Simulation summary

crystal, space group, case, functional, result
Sc5Sb3S, P6_3/mcm, "substitutional indium on the scandium site (8-fold site), 5% In-doped", MS0, density of states within about 0.4 eV of the Fermi energy 0.647 states/eV per atom
Sr2Ba3Sb3, P6_3/mcm, "substitutional calcium on the strontium site, 1 of 12 replaced", optB88-vdW, density of states within about 0.4 eV of the Fermi energy 0.384 states/eV per atom
V6RuCo, Pm-3, "Cu substituting for Co, 1 in 4", r2SCAN+rVV10, density of states within about 0.4 eV of the Fermi energy 0.854 states/eV per atom
ScCo2Si2, I4/mmm, -, DFT (LDA), density of states within about 0.4 eV of the Fermi energy 0.561 states/eV per atom
Cu2GeSeTe2, Cm, -, DFT (r2SCAN), density of states within about 0.4 eV of the Fermi energy 0.266 states/eV per atom
Pt3Mo8W, P2/m, -, r2SCAN+D3(BJ), density of states within about 0.4 eV of the Fermi energy 0.798 states/eV per atom
Rh4LaSr2Sb3, C222, -, DFT (r2SCAN), density of states within about 0.4 eV of the Fermi energy 0.589 states/eV per atom
AgIrCa2C, P4/mmm, "substitutional lead on the silver site, 1 of 6 replaced", vdW-DF2, density of states within about 0.4 eV of the Fermi energy 0.369 states/eV per atom
In4Cu9, P-43m, -, MN12-SX, density of states within about 0.4 eV of the Fermi energy 0.148 states/eV per atom
Cu3W4YO12, Im-3, cell parameters taken from YCr4Cu3O12, r2SCAN+rVV10, density of states within about 0.4 eV of the Fermi energy 0.377 states/eV per atom
W3O8, P2/c, "substitutional tantalum on the tungsten site (site 1 of 2), 1 of 12 replaced", r2SCAN+D3(BJ)-ATM, density of states within about 0.4 eV of the Fermi energy 0.372 states/eV per atom
Ti4MnFe2Pd, P4/mmm, -, DFT (PBEsol), density of states within about 0.4 eV of the Fermi energy 0.627 states/eV per atom; ΔE_mix vs. P4/mmm Ti4Mn3Pd and P4/mmm Ti4Fe3Pd -27.86 meV per atom